crystal; symmetry; functional; remark; result
trigonal Ta4CSb2P; P-3m1, No. 164; DFT-HSE06; -; frequency of the lowest Γ-point optical mode (negative values denote imaginary frequencies) 58.73 cm-1
tetragonal NaHgSbSe4; I-4, No. 82; MACE-MPA-0 (machine-learned potential); doubtful: it relaxed to a cell whose proportions differ from the given one's by over 8%; "Voigt–Reuss–Hill shear modulus 3.82 GPa; E_Hill 10.33 GPa; c11 15.43 GPa; c12 7.12 GPa; c13 11.05 GPa; c33 18.14 GPa"